Computed values

At the RPBE level, rutile PbO2 shows a calculated energy band gap of 0.00 eV. Experiment gives it an optical gap of 1.7 eV (β).